Calculated properties

[r2SCAN + SOC] ordered Cs0.5Na0.5ClO3 [C2/c, monoclinic]: spin splitting ΔE_VB = 0.00 meV, linear spin-splitting coefficient for holes = 0.00 eV Å, spin-splitting energy ΔE (CB) = 0.00 meV, k-linear conduction-band spin-splitting coefficient = 0.00 eV Å
[r2SCAN + SOC] ordered Cs1.5K0.5CuP [Pm, monoclinic]: spin splitting ΔE_VB = 0.00 meV, linear spin-splitting coefficient for holes = 0.06 eV Å, spin-splitting energy ΔE (CB) = 0.00 meV
[r2SCAN + SOC] CaSb2F8 [C2/m]: spin splitting ΔE_VB = 0.00 meV, linear spin-splitting coefficient for holes = 0.00 eV Å, spin-splitting energy ΔE (CB) = 0.00 meV, k-linear conduction-band spin-splitting coefficient = 0.00 eV Å
[r2SCAN + SOC] FrOH·H2O [Cmc2_1, orthorhombic]: spin splitting ΔE_VB = 2 meV, spin-splitting energy ΔE (CB) = 0.00 meV